According to DFT (r2SCAN), B<sub>2</sub>GaNi<sub>7</sub> [I4/mmm, no. 139] has a ħω_p of 3.26 eV, a root-mean-square Fermi velocity of 2.68 ×10⁵ m/s, a bulk resistivity × electron mean free path of 13.7 ×10⁻¹⁶ Ω m², a ħω_p,min of 2.63 eV, a maximum Drude plasma frequency of 3.54 eV and a resistivity–mean free path product along the best axis of 11.9 ×10⁻¹⁶ Ω m².